Calculated properties

Crystal	Symmetry	Functional	Result
molybdenum ruthenium germanide (MoRuGe)	P-6m2	DFT (PBEsol)	unit cell volume 42.86 Å³; number of atoms in the cell 3
TiGeSi	C2/c	r2SCAN meta-GGA	unit cell volume (12 atoms) 178.8 Å³; volume per atom 14.90 Å³
Al3PAsSb	C2221	DFT (PBEsol)	unit cell volume (Z = 4) 574.2 Å³
BaYBS4	C2/m	SevenNet-0 (machine-learned potential)	unit cell volume (28 atoms) 654.8 Å³
Y3PAs2	C2/m	DFT (PBEsol)	unit cell volume (Z = 2) 277.8 Å³
FrPbCO3F	P-6m2	DFT (PBEsol)	unit cell volume 127.3 Å³; number of atoms in the cell 7
Zr-Fe-Al compound Zr2Fe3Al	P63/mmc	DFT (PBE)	unit cell volume (Z = 2) 178.9 Å³
calcium chloride iodide	Pnma	r2SCAN+rVV10	unit cell volume 336.0 Å³; number of formula units Z 4
strontium calcium ruthenium oxide (SrCaRuO4)	I4mm	DFT (PBEsol)	unit cell volume (14 atoms) 179.0 Å³
scheelite-type lead molybdenum oxide	-	PET-MAD-S 1.6 (machine-learned potential)	unit cell volume 357.8 Å³; number of formula units Z 4
YAl(BO3)2	Ibam	r2SCAN+rVV10	unit cell volume 428.4 Å³; number of atoms in the cell 40
antimonselite (diantimony triselenide)	-	MS2	unit cell volume 558.6 Å³; number of atoms in the cell 20
Al2Te2ClI	P1	rVV10	unit cell volume 206.9 Å³; number of formula units Z 1
Sr2YScAg4Zn4	C2/m	PET-OMat-S (machine-learned potential)	unit cell volume 559.7 Å³; number of formula units Z 2
scandium zinc silicide (ScZn11Si)	C2/m	r2SCAN meta-GGA	unit cell volume 384.0 Å³; number of formula units Z 2
B2 LuZn	Pm-3m	r2SCAN meta-GGA	unit cell volume 41.72 Å³; number of atoms in the cell 2
K2Cu(CO3)2	Fdd2	r2SCAN meta-GGA	unit cell volume (Z = 8) 1231 Å³
titanium tungsten carbide (TiWC)	P3m1	DFT (PBE)	unit cell volume 37.89 Å³; number of atoms in the cell 3
scandium iron carbide (Sc3Fe5C2)	P4/mbm	DFT (PBE)	unit cell volume (Z = 2) 236.4 Å³
B1 zirconium(IV) carbide	-	r2SCAN meta-GGA	unit cell volume (8 atoms) 104.6 Å³
Ca-Ni-Au compound CaNiAu2	Cmcm	r2SCAN meta-GGA	unit cell volume (Z = 4) 295.8 Å³
Sc-Ni-Pt compound Sc4NiPt	P21/m	r2SCAN meta-GGA	unit cell volume (Z = 2) 234.2 Å³
AgHg2AlTe4	I-42m	r2SCAN+rVV10	unit cell volume (Z = 2) 518.6 Å³
MgCd3S2Se2	Cm	HSE06 hybrid DFT	unit cell volume (16 atoms) 424.3 Å³
indium aluminum nitride (InAlN2)	P3m1	PET-OMat-S+D3(BJ) (machine-learned potential)	unit cell volume 51.86 Å³; number of formula units Z 1
potassium silver phosphide (K2AgP)	Cmcm	PET-OMAD-S (machine-learned potential)	unit cell volume (16 atoms) 436.4 Å³
sodium silver palladium hydride (NaAgPdH4)	I-4m2	DFT (PBE)	unit cell volume 163.9 Å³; number of formula units Z 2; volume per atom 11.71 Å³
iron tin silicide (Fe6SnSi)	P4/mmm	r2SCAN meta-GGA	unit cell volume (8 atoms) 101.1 Å³
Ru4GeSi	P4/mmm	HSE06 hybrid DFT	unit cell volume 88.80 Å³; number of formula units Z 1
α-tungsten hemicarbide	P-3m1	HSE06 hybrid DFT	unit cell volume 37.12 Å³; number of formula units Z 1; volume per atom 12.37 Å³
CaPd2Ge2	I4/mmm	PET-MAD-S 1.6 (machine-learned potential)	unit cell volume (10 atoms) 188.0 Å³
calcium zirconium sulfide	Pnma	DFT (PBEsol)	unit cell volume (20 atoms) 418.7 Å³